First-principles data

When SiSe2 (I-42d, #122) is calculated with r2SCAN+rVV10 shifted to the HSE06 gap, the photon energy at which the direct absorption coefficient reaches 1 μm⁻¹ is 3.63 eV, the calculated optical absorption onset relative to E_g is 0.35 eV, the photon energy at which the direct absorption coefficient reaches 10 μm⁻¹ is 3.96 eV, the direct-transition absorption coefficient α(589 nm) is 0.00 per μm and the ideal solar cell efficiency η (thickness L = 0.5 μm, direct absorption) is 0.9 %.
We ran r2SCAN shifted to the HSE06 gap on CsOH·2H2O (Pca21) and found that its photon energy at which the direct absorption coefficient reaches 1 μm⁻¹ is 6.66 eV, its calculated optical absorption onset relative to E_g is 0.23 eV, its photon energy at which the direct absorption coefficient reaches 10 μm⁻¹ is 7.75 eV, its direct-transition absorption coefficient α(589 nm) is 0.00 per μm and its ideal solar cell efficiency η (thickness L = 0.5 μm, direct absorption) is 0.0 %.
When C7H11ClCuN2O (P-1, #2) is calculated with r2SCAN+rVV10 shifted to the HSE06 gap, the photon energy at which the direct absorption coefficient reaches 1 μm⁻¹ is 3.88 eV, the calculated optical absorption onset relative to E_g is 0.03 eV, the photon energy at which the direct absorption coefficient reaches 10 μm⁻¹ is 3.88 eV, the direct-transition absorption coefficient α(589 nm) is 0.00 per μm and the ideal solar cell efficiency η (thickness L = 0.5 μm, direct absorption) is 0.1 %.
We ran r2SCAN shifted to the HSE06 gap on Na4MgH6 (Cc, #9) and found that its photon energy at which the direct absorption coefficient reaches 1 μm⁻¹ is 4.38 eV, its calculated optical absorption onset relative to E_g is 0.08 eV, its photon energy at which the direct absorption coefficient reaches 10 μm⁻¹ is 5.14 eV, its direct-transition absorption coefficient α(589 nm) is 0.00 per μm and its ideal solar cell efficiency η (thickness L = 0.5 μm, direct absorption) is 0.0 %.
When C2H12N6O8S2Zn (I-42d, #122) is calculated with r2SCAN+rVV10 shifted to the HSE06 gap, the photon energy at which the direct absorption coefficient reaches 1 μm⁻¹ is 7.24 eV, the calculated optical absorption onset relative to E_g is 0.70 eV, the photon energy at which the direct absorption coefficient reaches 10 μm⁻¹ is 7.47 eV, the direct-transition absorption coefficient α(589 nm) is 0.00 per μm and the ideal solar cell efficiency η (thickness L = 0.5 μm, direct absorption) is 0.0 %.
We ran r2SCAN shifted to the HSE06 gap on Cs3(B12H12)I (R-3m, #166) and found that its photon energy at which the direct absorption coefficient reaches 1 μm⁻¹ is 5.78 eV, its calculated optical absorption onset relative to E_g is 0.09 eV, its photon energy at which the direct absorption coefficient reaches 10 μm⁻¹ is 6.40 eV, its direct-transition absorption coefficient α(589 nm) is 0.00 per μm and its ideal solar cell efficiency η (thickness L = 0.5 μm, direct absorption) is 0.0 %.
When Ca2HfO4 (Pbam, #55) is calculated with r2SCAN shifted to the HSE06 gap, the photon energy at which the direct absorption coefficient reaches 1 μm⁻¹ is 5.84 eV, the calculated optical absorption onset relative to E_g is 0.38 eV, the photon energy at which the direct absorption coefficient reaches 10 μm⁻¹ is 6.61 eV, the direct-transition absorption coefficient α(589 nm) is 0.00 per μm and the ideal solar cell efficiency η (thickness L = 0.5 μm, direct absorption) is 0.0 %.
We ran r2SCAN+rVV10 shifted to the HSE06 gap on Rb2Tl2SnCl6 (C2/m, #12) and found that its photon energy at which the direct absorption coefficient reaches 1 μm⁻¹ is 3.69 eV, its calculated optical absorption onset relative to E_g is 0.12 eV, its photon energy at which the direct absorption coefficient reaches 10 μm⁻¹ is 4.01 eV, its direct-transition absorption coefficient α(589 nm) is 0.00 per μm and its ideal solar cell efficiency η (thickness L = 0.5 μm, direct absorption) is 0.6 %.